First-principles data

Task: estimate the AMSET without the carriers' screening of phonons (r²SCAN's bands fitted to HSE06's, with spin-orbit coupling) result for Mg₄STe₃ (Pmm2, No. 25).
Answer: μp at 600 K from AMSET 9 cm² V⁻¹ s⁻¹, p-type PF_max (AMSET, 600 K) 3.8 μW/(cm K²), AMSET thermopower at 600 K for 10¹⁹ cm⁻³ hole doping 397 μV/K, p-type zT_max at 600 K for an assumed κ_lat 0.21, AMSET hole mobility along the second-best axis at 600 K 4 cm² V⁻¹ s⁻¹ and polar optical phonon scattering rate of holes in the pure crystal at 600 K 214.8 per ps